DFT results

Calculations on the 193Ir Mössbauer effect in Sr₃CuIrO₆ (#15) with r²SCAN yield a chemical isomer shift of Ir relative to iridium metal of -0.72 mm/s.

Calculations on the 193Ir Mössbauer effect in MgRuIrO₆ (#163) with r²SCAN yield a chemical isomer shift of Ir relative to iridium metal of -0.12 mm/s.

Calculations on the 193Ir Mössbauer effect in Y₂IrPt₃Si₄ (#115) with r²SCAN yield a chemical isomer shift of Ir relative to iridium metal of -0.34 mm/s.

Calculations on the 193Ir Mössbauer effect in SrIrPdSn₂ (#129) with r²SCAN yield a chemical isomer shift of Ir relative to iridium metal of 0.28 mm/s.

With r²SCAN, we obtain for the 193Ir Mössbauer spectrum of Sr2PtIrN2 (Pmmm) a chemical isomer shift of Ir relative to iridium metal of 1.82 mm/s.